DFT results

Calculations on Y4PdSn8 (space group Pmm2) with r²SCAN yield a N(EF) of 0.33 per eV per atom.

Calculations on Sr2Pd5Si3 (space group Ibam, no. 72) with r²SCAN yield a N(EF) of 0.41 per eV per atom.

Calculations on Ba2NiPd3Sb4 (space group P-4m2) with r²SCAN yield a N(EF) of 0.54 per eV per atom.

Calculations on BaPdSn2Ge (space group I4mm, no. 107) with r²SCAN yield a N(EF) of 0.32 per eV per atom.

Calculations on MgRuGa2 (space group P21/c) with r²SCAN yield a N(EF) of 0.27 per eV per atom.

With r²SCAN+rVV10, we obtain for BaNbAs (space group P4/nmm, no. 129) a N(EF) of 0.27 per eV per atom.

With r²SCAN, we obtain for MoNi5Pt6 (space group Cmmm) a N(EF) of 0.94 per eV per atom.

With r²SCAN, we obtain for Ti2CrMn5B2 (space group P4/mbm, no. 127) a N(EF) of 0.50 per eV per atom.

Calculations on Mg2Pd2Zn (space group Immm, no. 71) with r²SCAN yield a N(EF) of 0.30 per eV per atom.

Calculations on Rh6In3Sn2B2 (space group P-62m, no. 189) with r²SCAN yield a N(EF) of 0.28 per eV per atom.

With r²SCAN+rVV10, we obtain for La3Pd2Sb4 (space group C2/m, no. 12) a N(EF) of 0.33 per eV per atom.

With r²SCAN, we obtain for MgPd12In3 (space group P4/mmm, no. 123) a N(EF) of 0.78 per eV per atom.

Calculations on Ti6MoIn5 (space group C2/m, no. 12) with r²SCAN yield a N(EF) of 0.61 per eV per atom.

Calculations on La3Rh2Ag2Si4 (space group Immm, no. 71) with r²SCAN yield a N(EF) of 0.59 per eV per atom.

With r²SCAN, we obtain for La2YHfN4 (space group P2/m, no. 10) a N(EF) of 0.17 per eV per atom.

With r²SCAN, we obtain for Ba2CaPt7Al2 (space group R-3m, no. 166) a N(EF) of 0.32 per eV per atom.

Calculations on Cs2MnI5 (space group P4/mmm) with r²SCAN+U+rVV10 yield a N(EF) of 0.34 per eV per atom.

With r²SCAN, we obtain for La9Ga4 (space group I4/m, no. 87) a N(EF) of 0.87 per eV per atom.

With r²SCAN, we obtain for Ta4CoZn (space group P4/mcc, no. 124) a N(EF) of 0.81 per eV per atom.

With r²SCAN, we obtain for Ba5AgAu4 (space group P4/mmm, no. 123) a N(EF) of 0.87 per eV per atom.

Calculations on Ca3Pd7B2 (space group R-3m, no. 166) with r²SCAN yield a N(EF) of 0.19 per eV per atom.

Calculations on Nb5Zn (space group Cmmm, no. 65) with r²SCAN yield a N(EF) of 0.98 per eV per atom.

Calculations on BaAg4Zn4 (space group I4/m, no. 87) with r²SCAN yield a N(EF) of 0.35 per eV per atom.

With r²SCAN, we obtain for NaLiBaSn (space group F-43m, no. 216) a N(EF) of 0.074 per eV per atom.